LaCoCuGa2 (No. 129) | r²SCAN | field gradient Vzz (La): 3.70 ×10²¹ V/m² | field gradient's asymmetry (La): 0.00 | quadrupole coupling size (La): 18.4 MHz | highest NQR line (La): 3.95 MHz | field gradient Vzz (Co): -1.44 ×10²¹ V/m² | field gradient's asymmetry (Co): 0.00
Nd3NS3 (No. 62) | r²SCAN | field gradient Vzz (N): 0.96 ×10²¹ V/m² | field gradient's asymmetry (N): 0.42 | quadrupole coupling size (N): 0.475 MHz | highest NQR line (N): 0.406 MHz
Cs5AuBi2 (R-3m) | r2SCAN+rVV10 | field gradient Vzz (Bi): 31.2 ×10²¹ V/m² | field gradient's asymmetry (Bi): 0.00 | quadrupole coupling size (Bi): 318 MHz | highest NQR line (Bi): 53.0 MHz
tin disulfide (No. 166) | r2SCAN+rVV10 | field gradient Vzz (Sn): 0.83 ×10²¹ V/m² | field gradient's asymmetry (Sn): 0.00 | field gradient Vzz (S): -4.77 ×10²¹ V/m² | field gradient's asymmetry (S): 0.00 | quadrupole coupling size (S): 8.01 MHz | highest NQR line (S): 4.00 MHz
ordered In1.5Ga0.5F3 (No. 69) | r²SCAN | field gradient Vzz (Ga): -1.16 ×10²¹ V/m² | field gradient's asymmetry (Ga): 0.49 | quadrupole coupling size (Ga): 4.78 MHz | highest NQR line (Ga): 2.49 MHz
Sm2NiGa9Ge2 (P4/nmm) | r²SCAN | field gradient Vzz (Ni): -0.89 ×10²¹ V/m² | field gradient's asymmetry (Ni): 0.00 | quadrupole coupling size (Ni): 3.47 MHz | highest NQR line (Ni): 1.73 MHz
LiTl2HgCl5 (Cmc21) | r2SCAN+rVV10 | field gradient Vzz (Li): 0.077 ×10²¹ V/m² | quadrupole coupling size (Li): 0.075 MHz | highest NQR line (Li): 0.038 MHz
Na2AgPaS4 (No. 10) | r²SCAN | field gradient Vzz (Ag): -2.22 ×10²¹ V/m² | field gradient's asymmetry (Ag): 0.74 | field gradient Vzz (Pa): 26.2 ×10²¹ V/m² | field gradient's asymmetry (Pa): 0.96
YUS4 (No. 12) | r2SCAN+rVV10 | field gradient Vzz (Y): 5.01 ×10²¹ V/m² | field gradient's asymmetry (Y): 0.12
CuGa2AsSe2 (No. 36) | r²SCAN | field gradient Vzz (Se): -13.9 ×10²¹ V/m² | field gradient's asymmetry (Se): 0.19
TlLuS2 (No. 166) | r²SCAN | field gradient Vzz (S): 1.03 ×10²¹ V/m² | field gradient's asymmetry (S): 0.00 | quadrupole coupling size (S): 1.73 MHz | highest NQR line (S): 0.867 MHz
CaPdAuGa2 (No. 119) | r²SCAN | field gradient Vzz (Ca): -0.93 ×10²¹ V/m² | field gradient's asymmetry (Ca): 0.00 | quadrupole coupling size (Ca): 0.920 MHz | highest NQR line (Ca): 0.197 MHz | field gradient Vzz (Pd): 3.39 ×10²¹ V/m² | field gradient's asymmetry (Pd): 0.00
IrZn2 (No. 123) | r²SCAN | field gradient Vzz (Zn): 11.5 ×10²¹ V/m² | field gradient's asymmetry (Zn): 0.83 | quadrupole coupling size (Zn): 33.8 MHz | highest NQR line (Zn): 9.20 MHz
Ba2ZnCl6 (No. 14) | r2SCAN+rVV10 | field gradient Vzz (Ba): 3.78 ×10²¹ V/m² | field gradient's asymmetry (Ba): 0.71 | quadrupole coupling size (Ba): 21.6 MHz | highest NQR line (Ba): 11.7 MHz | field gradient Vzz (Zn): 3.09 ×10²¹ V/m² | field gradient's asymmetry (Zn): 0.97
Y2MgRh5B2 (P4/mbm) | r²SCAN | field gradient Vzz (Y): 10.3 ×10²¹ V/m² | field gradient's asymmetry (Y): 0.29 | field gradient Vzz (Mg): 0.34 ×10²¹ V/m² | field gradient's asymmetry (Mg): 0.00 | quadrupole coupling size (Mg): 1.64 MHz | highest NQR line (Mg): 0.492 MHz
C18H18Cl2N2 (No. 14) | r2SCAN+rVV10 | field gradient Vzz (N): -9.11 ×10²¹ V/m² | field gradient's asymmetry (N): 0.18 | quadrupole coupling size (N): 4.50 MHz | highest NQR line (N): 3.58 MHz | field gradient Vzz (Cl): 34.0 ×10²¹ V/m² | field gradient's asymmetry (Cl): 0.14